Fe4Al11 (P-1); DFT (r2SCAN); nearest neighbours (Fe–Al) 2.33 Å
CaSnGeO₅ (C2/c, monoclinic); DFT (r2SCAN); nearest neighbours (Ge–O) 1.76 Å; nearest neighbours (Sn–O) 1.97 Å; nearest neighbours (Ca–O) 2.25 Å
Ba2Zn3In4Al (P-4m2); DFT (r2SCAN); nearest neighbours (Zn–In) 2.74 Å; nearest neighbours (In–Al) 2.80 Å; nearest neighbours (Ba–In) 3.57 Å
C₇H₃Br₂NO (P1̄, triclinic); r²SCAN+rVV10; nearest neighbours (H–O) 0.98 Å; nearest neighbours (C–H) 1.08 Å; nearest neighbours (C–N) 1.16 Å; nearest neighbours (C–O) 1.33 Å; nearest neighbours (C–C) 1.38 Å; nearest neighbours (C–Br) 1.89 Å
InVI₄ (C2/m, monoclinic); r²SCAN+U+rVV10; nearest neighbours (V–I) 2.85 Å; nearest neighbours (In–I) 3.10 Å
La₅O₄(SeO₃)₂Cl₃ (C2/m, monoclinic); DFT (r2SCAN); nearest neighbours (Se–O) 1.68 Å; nearest neighbours (La–O) 2.37 Å; nearest neighbours (La–Cl) 2.99 Å
Ag₂CuF₆ (P2₁/c, monoclinic); DFT (r2SCAN); nearest neighbours (Cu–F) 1.89 Å; nearest neighbours (Ag–F) 2.18 Å
SrYAuTe₃ (Cmcm, orthorhombic); r²SCAN+rVV10; nearest neighbours (Au–Te) 2.75 Å; nearest neighbours (Y–Te) 3.10 Å; nearest neighbours (Sr–Te) 3.37 Å
LaAgSb (P6₃/mmc, hexagonal); r²SCAN+rVV10; nearest neighbours (Ag–Sb) 2.83 Å; nearest neighbours (La–Ag) 3.10 Å; nearest neighbours (La–Sb) 3.31 Å
CuAl₂Br₈ (C2/m, monoclinic); r²SCAN+rVV10; nearest neighbours (Al–Br) 2.26 Å; nearest neighbours (Cu–Br) 2.46 Å
NdGaGe₂O₇ (P2₁/c, monoclinic); DFT (r2SCAN); nearest neighbours (Ge–O) 1.71 Å; nearest neighbours (Ga–O) 1.85 Å; nearest neighbours (Nd–O) 2.37 Å
SrNb2O6 (C2/m); DFT (r2SCAN); nearest neighbours (Nb–O) 1.81 Å; nearest neighbours (Sr–O) 2.50 Å
CaMgPd₂Ge₂ (P3̄m1, trigonal); DFT (r2SCAN); nearest neighbours (Pd–Ge) 2.52 Å; nearest neighbours (Mg–Pd) 2.77 Å; nearest neighbours (Ca–Ge) 3.18 Å
K₂MoO₄ (C2/m, monoclinic); DFT (r2SCAN); nearest neighbours (Mo–O) 1.77 Å; nearest neighbours (K–O) 2.67 Å
RbPrCr₂O₈ (P3̄m1, trigonal); DFT (r2SCAN); nearest neighbours (Cr–O) 1.59 Å; nearest neighbours (Pr–O) 2.37 Å; nearest neighbours (Rb–O) 3.05 Å
Tl2USnS4 (P2/m); r²SCAN+rVV10; nearest neighbours (U–S) 2.66 Å; nearest neighbours (Sn–S) 2.86 Å; nearest neighbours (Tl–S) 3.15 Å
AgC₆F₅ (Cmcm, orthorhombic); r²SCAN+rVV10; nearest neighbours (C–F) 1.33 Å; nearest neighbours (C–C) 1.38 Å; nearest neighbours (Ag–C) 2.19 Å
KVHBP2O9 (P-1); r²SCAN+U; nearest neighbours (H–O) 0.97 Å; nearest neighbours (B–O) 1.45 Å; nearest neighbours (P–O) 1.51 Å; nearest neighbours (V–O) 1.96 Å; nearest neighbours (K–O) 2.79 Å
LaCo₄Al (Cmmm, orthorhombic); DFT (r2SCAN); nearest neighbours (Co–Co) 2.42 Å; nearest neighbours (Co–Al) 2.63 Å; nearest neighbours (La–Co) 2.83 Å
ScPoI (Pmmn, orthorhombic); r²SCAN+rVV10; nearest neighbours (Sc–I) 2.90 Å; nearest neighbours (Sc–Po) 2.99 Å
Ag₄CuCl₇ (Cm, monoclinic); r²SCAN+rVV10; nearest neighbours (Cu–Cl) 2.27 Å; nearest neighbours (Ag–Cl) 2.48 Å
Cu3Ga2(SeO3)6 (P21/c); r²SCAN+U; nearest neighbours (Se–O) 1.69 Å; nearest neighbours (Ga–O) 1.92 Å; nearest neighbours (Cu–O) 1.94 Å
C9H4BrNS3 (C2/c); r²SCAN+rVV10; nearest neighbours (C–H) 1.08 Å; nearest neighbours (C–N) 1.16 Å; nearest neighbours (C–C) 1.37 Å; nearest neighbours (C–S) 1.69 Å; nearest neighbours (C–Br) 1.87 Å
MgTi₂C (R3̄m, rhombohedral); DFT (r2SCAN); nearest neighbours (Ti–C) 2.11 Å; nearest neighbours (Mg–Mg) 3.09 Å